Simulation summary

| Compound | Space group | Functional | Result |
|---|---|---|---|
| La2PdSi3 | P6/mmm | DFT-r2SCAN | formation energy relative to the convex hull 0.0 meV atom⁻¹; atomisation energy per atom 5.31 eV atom⁻¹; D(E_F) 0.52 per eV per atom; bare linear specific-heat coefficient γ_b 7.38 mJ/(mol K²); mass density 5.88 g/cm³ |
| Ta2Co5AlB2 | P4/mbm | DFT-r2SCAN | formation energy relative to the convex hull 23 meV atom⁻¹; atomisation energy per atom 6.01 eV atom⁻¹; D(E_F) 0.50 per eV per atom; bare linear specific-heat coefficient γ_b 11.7 mJ/(mol K²); mass density 10.76 g/cm³; ΔE_f with SOC -0.454 eV atom⁻¹ |